Simulation summary

We ran r²SCAN on Sn2Ir in Fm-3m and found that its unit cell volume is 258.1 Å³ and its number of atoms in the cell is 12.